With rVV10, we obtain for trigonal MoPtS2Te2 (space group P3m1) an electronic DOS in a window of about ±0.2 eV centered on the Fermi energy of 0.549 states/eV per atom, a spin polarization around the Fermi energy of 63.40 % and a largest local spin magnetic moment μ_spin of 1.917 μB.

Calculations on tetragonal Mn2B (space group I4/mcm) with LDA yield an electronic DOS in a window of about ±0.2 eV centered on the Fermi energy of 0.822 states/eV per atom.

With vdW-DF-C09, we obtain for tetragonal MgPt5P (space group P4/mmm) an electronic DOS in a window of about ±0.2 eV centered on the Fermi energy of 0.412 states/eV per atom.

Calculations on hexagonal TaZrCGe (space group P-6m2) with optB88-vdW yield an electronic DOS in a window of about ±0.2 eV centered on the Fermi energy of 0.557 states/eV per atom.

With r2SCAN, we obtain for Pd3Pt2Ni3 (space group R3m) (at 12 GPa) an electronic DOS in a window of about ±0.2 eV centered on the Fermi energy of 0.617 states/eV per atom, a spin polarization around the Fermi energy of -34.67 % and a largest local spin magnetic moment μ_spin of 1.037 μB.

Calculations on Ni5Ag (space group P4/mmm) with rVV10+SOC yield an electronic DOS in a window of about ±0.2 eV centered on the Fermi energy of 1.458 states/eV per atom, a largest local spin magnetic moment μ_spin of 0.647 μB and a max. abs. orbital moment on a single atom of 0.053 μB.

Calculations on hexagonal Ti2PtNiAl2 (space group P-6m2) with LAK yield an electronic DOS in a window of about ±0.2 eV centered on the Fermi energy of 0.731 states/eV per atom.

Calculations on a (110)-oriented cubic Ti2MoPd surface (space group Fm-3m) (film thickness 8.8 Å) with r2SCAN yield an electronic DOS in a window of about ±0.2 eV centered on the Fermi energy of 0.743 states/eV per atom.

Calculations on Au2CuSnTe4 (space group I-42m) with PBEsol yield an electronic DOS in a window of about ±0.2 eV centered on the Fermi energy of 0.417 states/eV per atom, a Voigt–Reuss–Hill shear modulus of 14.55 GPa, an aggregate Young's modulus Y (VRH) of 40.28 GPa, an elastic stiffness constant C11 of 68.12 GPa, an elastic stiffness constant C12 of 51.50 GPa and an elastic stiffness constant C13 of 52.96 GPa.

Calculations on monoclinic CuMoSe3Te (space group Pm) with SOGGA yield an electronic DOS in a window of about ±0.2 eV centered on the Fermi energy of 0.615 states/eV per atom.

With HSE06, we obtain for TaRh (space group P4/mmm) an electronic DOS in a window of about ±0.2 eV centered on the Fermi energy of 0.629 states/eV per atom and a Fermi velocity averaged over the Fermi surface of 7.340 10⁵ m/s.

Calculations on orthorhombic NbSi (space group Pnma) with HSE06 yield an electronic DOS in a window of about ±0.2 eV centered on the Fermi energy of 0.398 states/eV per atom.

Calculations on TaNi2Al (space group Fm-3m) (-0.5% biaxial strain in the (001) plane) with HSE06 yield an electronic DOS in a window of about ±0.2 eV centered on the Fermi energy of 0.363 states/eV per atom, a Fermi velocity averaged over the Fermi surface of 5.300 10⁵ m/s, an E_strain of 0.317 meV per atom and a mean in-plane normal stress in the tension-positive convention of -0.824 GPa.

Calculations on tetragonal LaAg2Al2 (space group I4/mmm) with PBEsol yield an electronic DOS in a window of about ±0.2 eV centered on the Fermi energy of 0.633 states/eV per atom.

Calculations on monoclinic Ca2IrGaO6 (space group C2/m) ((010) biaxial strain, ε = +0.75%) with GAM yield an electronic DOS in a window of about ±0.2 eV centered on the Fermi energy of 0.407 states/eV per atom, a spin polarization around the Fermi energy of -89.72 % and a largest local spin magnetic moment μ_spin of 1.046 μB.

Calculations on cubic ReGe (space group P2_13) (in the unit cell of ReSi) with HSEsol yield an electronic DOS in a window of about ±0.2 eV centered on the Fermi energy of 0.456 states/eV per atom.

With HSE06, we obtain for SnVMoS6 (space group P3m1) (at 3 GPa) an electronic DOS in a window of about ±0.2 eV centered on the Fermi energy of 0.108 states/eV per atom, a spin polarization around the Fermi energy of 34.94 % and a largest local spin magnetic moment μ_spin of 1.214 μB.

Calculations on hexagonal MoWN2 (space group P-6m2) (in the unit cell of ZrWN2) with r2SCAN+SOC yield an electronic DOS in a window of about ±0.2 eV centered on the Fermi energy of 0.756 states/eV per atom and a Fermi velocity averaged over the Fermi surface of 4.056 10⁵ m/s.

Calculations on monoclinic Mo2GeSi3 (space group Cm) with HSE06 yield an electronic DOS in a window of about ±0.2 eV centered on the Fermi energy of 0.054 states/eV per atom.

With r2SCAN, we obtain for cubic Gd3YO (space group Pm-3m) (pressurized to 0.5 GPa) an electronic DOS in a window of about ±0.2 eV centered on the Fermi energy of 0.728 states/eV per atom, a spin polarization around the Fermi energy of 27.79 % and a largest local spin magnetic moment μ_spin of 7.177 μB.

Calculations on the (111) surface of Ni8N (space group Fm-3m) (8.2 Å film) with optPBE-vdW yield an electronic DOS in a window of about ±0.2 eV centered on the Fermi energy of 1.566 states/eV per atom, a spin polarization around the Fermi energy of -40.98 % and a largest local spin magnetic moment μ_spin of 0.663 μB.

With HSE03, we obtain for trigonal BaMgCu2P2 (space group P-3m1) an electronic DOS in a window of about ±0.2 eV centered on the Fermi energy of 0.044 states/eV per atom.

With optB88-vdW, we obtain for orthorhombic HfGe2 (space group Cmcm) ((010) biaxial strain, ε = -1.5%) an electronic DOS in a window of about ±0.2 eV centered on the Fermi energy of 0.270 states/eV per atom, an E_strain of 5.540 meV per atom and a mean in-plane normal stress in the tension-positive convention of -3.309 GPa.

Calculations on trigonal BaZrPd2Sb2 (space group P-3m1) ((0001) biaxial strain, ε = -3%) with MS-PBEl yield an electronic DOS in a window of about ±0.2 eV centered on the Fermi energy of 0.476 states/eV per atom, an E_strain of 25.90 meV per atom and a mean in-plane normal stress in the tension-positive convention of -5.545 GPa.

With HSE06, we obtain for tetragonal SrPt2GaAl (space group I-4m2) an electronic DOS in a window of about ±0.2 eV centered on the Fermi energy of 0.395 states/eV per atom.

With LDA, we obtain for tetragonal MgScSi6 (space group P4/mmm) (in the unit cell of MgScGa6) an electronic DOS in a window of about ±0.2 eV centered on the Fermi energy of 0.370 states/eV per atom.

Calculations on alpha′-Ag3In (space group Pm-3m) (+2.4% uniaxial strain along [110]) with vdW-DF-cx yield an electronic DOS in a window of about ±0.2 eV centered on the Fermi energy of 0.295 states/eV per atom, a Fermi velocity averaged over the Fermi surface of 12.09 10⁵ m/s, an E_strain of 1.814 meV per atom and a uniaxial stress σ (positive in tension) of 1.403 GPa.

With TM, we obtain for L12 CrPt3 (space group Pm-3m) an electronic DOS in a window of about ±0.2 eV centered on the Fermi energy of 1.143 states/eV per atom, a Fermi velocity averaged over the Fermi surface of 3.239 10⁵ m/s, a spin polarization around the Fermi energy of 52.00 % and a largest local spin magnetic moment μ_spin of 2.786 μB. In experiments on CrPt3 (Pm-3m), the ordered moment is 2.22 μB (for Cr, 300 K, ordered alloy).

Calculations on trigonal Nb3Ti2Mo4 (space group P-3m1) with WC (remark: doubtful) yield an electronic DOS in a window of about ±0.2 eV centered on the Fermi energy of 1.033 states/eV per atom.

With r2SCAN+SOC, we obtain for hexagonal YTi3 (space group P6_3/mmc) (in the unit cell of YZr3) an electronic DOS in a window of about ±0.2 eV centered on the Fermi energy of 1.724 states/eV per atom.

Calculations on tetragonal WNi4 (space group I4/m) ([110] axis strained uniaxially by +1.2%) with HSE06 yield an electronic DOS in a window of about ±0.2 eV centered on the Fermi energy of 0.508 states/eV per atom, an E_strain of 1.144 meV per atom and a uniaxial stress σ (positive in tension) of 2.771 GPa.

Calculations on orthorhombic YZrAg2 (space group Amm2) with BEEF-vdW yield an electronic DOS in a window of about ±0.2 eV centered on the Fermi energy of 1.317 states/eV per atom and a Fermi velocity averaged over the Fermi surface of 1.905 10⁵ m/s.